With DFT (r2SCAN), we obtain for Hf2Zr2Cu3 (No. 191) a net magnetic moment of 0.00 μB per formula unit.
Calculations on LaCu3SeS2 (No. 62) with HSE06+D3 yield a magnetic moment of 0.00 μB per formula unit.
With DFT-PBEsol, we obtain for PdFeTe2 (No. 164) (remark: another spin order may be lower) a magnetic moment of 0.57 μB per formula unit.
Calculations on Ac3RuIr2Sn3 (No. 189) with BEEF-vdW yield a total magnetization per formula unit of 0.00 μ_B.
Calculations on MoS2Cl3 (No. 71) with DFT-PBE yield a net moment of 0.00 μB/formula unit.
Calculations on MnCrCo2Ge2 (C2/m) with DFT-PBEsol (remark: another spin order may be lower) yield a magnetic moment per formula unit of 5.23 μB.
With r²SCANh, we obtain for K2Cu3O4 (No. 12) a magnetic moment of 0.00 μB/formula unit.
With DFT (r2SCAN), we obtain for cadmium pyroborate (No. 2) a net moment per formula unit of 0.00 μB.
Calculations on TlMgGa4O8 (No. 216) with DFT (r2SCAN) yield a magnetic moment per formula unit of 0.00 μB.
With DFT (r2SCAN), we obtain for ZrReSi (No. 189) a net moment per formula unit of 0.00 μB.
Calculations on MgIr2O6 (No. 162) with DFT (r2SCAN) (remark: the magnetic order is undecided) yield a net magnetic moment of 0.00 μB/formula unit.
Calculations on layered lithium nickelate (No. 166) with DFT-PBE (remark: another spin order may be lower) yield a total magnetization per formula unit of 1.0 μ_B.
With r²SCAN+U, we obtain for BiMn2O6 (P-31m) a magnetic moment of 0.00 μB/formula unit.
With r²SCAN+rVV10, we obtain for Zr3Se3S (No. 8) (remark: the magnetic order is undecided) a net magnetic moment of 0.32 μB per formula unit.
Calculations on C2P8S8 (P-1) with r²SCAN+D4 yield a magnetic moment of 0.00 μB/formula unit.
With DFT (r2SCAN), we obtain for AuCO3 (No. 63) a magnetic moment of 0.00 μB/formula unit.
With DFT (r2SCAN), we obtain for RaAgAu (No. 187) a magnetic moment of 0.00 μB per formula unit.
Calculations on FeTh5Se4 (No. 12) with DFT (r2SCAN) yield a net moment of 0.00 μB/formula unit.
Calculations on CuZr2S4 (Fd-3m) with DFT (r2SCAN) yield a net magnetic moment of 0.00 μB per formula unit.
With DFT (r2SCAN), we obtain for Np2Rh2In (P4/mbm) (remark: other calculations of this phase find no net moment) a magnetic moment per formula unit of 7.51 μB.
With PBE+U, we obtain for Sr8CaEuSi6 (No. 87) (remark: another spin order may be lower) a net magnetic moment of 7.38 μB per formula unit.
Calculations on NbAuSn2 (No. 191) with DFT (r2SCAN) yield a total magnetic moment of 0.00 μB/formula unit.
Calculations on K2PdP2 (No. 63) with r²SCAN+rVV10 yield a total magnetic moment of 0.7 μB per formula unit.
With DFT (r2SCAN), we obtain for SrMgBi2 (No. 129) a total spin moment of 0.00 μB per formula unit.
With DFT (r2SCAN), we obtain for VGeSb (P4/nmm) a total spin moment of 0.00 μB per formula unit.
Calculations on MnPt2Se6 (No. 12) with hybrid DFT (HSE06) (remark: other calculations of this phase find no net moment) yield a magnetic moment per formula unit of 3.00 μB.
With r²SCAN+U+rVV10, we obtain for CdMn2Br6 (No. 162) a total spin moment per formula unit of 0.00 μB.
With r²SCAN+rVV10, we obtain for GaAl3Ge4As4O24 (No. 35) a total magnetic moment of 0.00 μB/formula unit.
With r²SCAN+rVV10, we obtain for MoTlOCl4 (No. 5) (remark: another spin order may be lower) a net magnetic moment of 1.00 μB per formula unit.
With DFT (r2SCAN), we obtain for Gd3AlO6 (No. 36) (remark: the magnetic order is undecided) a net moment of 7.0 μB/formula unit.
With DFT (r2SCAN), we obtain for Hf4H3 (No. 166) a total spin moment per formula unit of 0.00 μB.
Calculations on β-iron monoboride with DFT-PBEsol yield a total magnetization per formula unit of 1.12 μ_B.